DFT results

crystal	symmetry	functional	result
NbPt3S6Se2	P2/m	GFN1-xTB (tight binding)	cell volume (Z = 1) 205.5 Å³
FrFeF6	R-3m	HSE06 hybrid DFT	volume of the conventional unit cell (hexagonal axes, Z = 3) 458.8 Å³
Na2PbI4	P2/m	PET-OMat-S (machine-learned potential)	unit-cell volume 285.3 Å³; number of formula units Z 1
Rb2YScS4	P-3m1	r2SCAN+D3(BJ)	volume of the conventional unit cell (Z = 1) 203.0 Å³
Cd2TeSe	R3m	r2SCAN+rVV10	unit cell volume (hexagonal axes) 376.9 Å³; number of formula units Z 3
simple cubic Ge	Pm-3m	DFT (PBEsol)	cell volume V (1 atom) 18.94 Å³; volume per atom 18.94 Å³
Sr6N2Te3	I4/mmm	r2SCAN meta-GGA	unit-cell volume (22 atoms) 682.2 Å³
W3Zn2CdAl6	Fmmm	HSE06 hybrid DFT	cell volume V (Z = 4) 729.5 Å³; volume per atom 15.20 Å³
D022-type Ni3Al	-	OFR2	cell volume V 87.53 Å³; number of formula units Z 2
YPtSb	F-43m	DFT-LDA	unit cell volume 270.7 Å³; number of formula units Z 4
V3MoO6	R3	r2SCAN+U	volume of the conventional unit cell (hexagonal axes, Z = 3) 318.0 Å³; volume per atom 10.60 Å³
GaAlSb2	Cm	DFT-LDA	volume of the unit cell (16 atoms) 455.6 Å³
BeZn3Se4	P3m1	PET-OMAD-S+D3(BJ) (machine-learned potential)	cell volume V 162.8 Å³; number of formula units Z 1
CuAlS2	P3m1	PET-OMat-S+D3(BJ) (machine-learned potential)	cell volume V 64.22 Å³; number of formula units Z 1
Cr4AlB4	Immm	r2SCAN meta-GGA	cell volume V (18 atoms) 159.1 Å³; volume per atom 8.840 Å³
LaEuO2Se	Cmcm	DFT (PBE)	cell volume 407.2 Å³; number of formula units Z 4; volume per atom 20.36 Å³
Sc2InGaN4	Ima2	PET-MAD-S 1.6+D3(BJ) (machine-learned potential)	volume of the unit cell 442.3 Å³; number of formula units Z 4
Hf4CO	I4_1md	HSE06 hybrid DFT	unit-cell volume (Z = 4) 378.8 Å³
Pd2Sn3	P63/mmc	r2SCAN meta-GGA	unit cell volume (Z = 2) 215.0 Å³
Cd3Hg3S3Te2Se	P31m	Stillinger-Weber (force field)	unit-cell volume 337.4 Å³; number of formula units Z 1
Sr2Ti2O5Cl2	I4/mmm	r2SCAN+rVV10	unit cell volume 358.2 Å³; number of formula units Z 2
NbSi2C3	P3m1	MACE-MPA-0 (machine-learned potential)	volume of the conventional unit cell (6 atoms) 71.11 Å³
Cd3SnSe4	I-42m	PET-OMat-S (machine-learned potential)	volume of the conventional unit cell 512.9 Å³; number of formula units Z 2
GeSi7	P-43m	DFT (PBE)	conventional cell volume 166.3 Å³; number of formula units Z 1
Y6SbTe5	C2/m	r2SCAN+rVV10	unit-cell volume (24 atoms) 697.2 Å³
Na4Mn11O24	C2/m	r2SCAN+U	conventional cell volume 954.7 Å³; number of formula units Z 2
Fe2TeS3	Pm	r2SCAN meta-GGA	volume of the unit cell 114.7 Å³; number of formula units Z 1
Lu3Pt3In2Sn	Amm2	DFT (PBE)	cell volume (Z = 2) 381.0 Å³; volume per atom 21.17 Å³
Ca2SCl2	R-3m	rev-vdW-DF2	conventional cell volume (hexagonal axes) 384.6 Å³; number of atoms in the cell 15
LaY3Se6	Fdd2	PET-OMAD-S (machine-learned potential)	volume of the conventional unit cell 2340 Å³; number of atoms in the cell 80
r-TiAl2	-	DFT (PBEsol)	unit-cell volume 373.4 Å³; number of atoms in the cell 24
Sn2TaSe3Te3	P3m1	optB88-vdW	unit cell volume (Z = 1) 252.2 Å³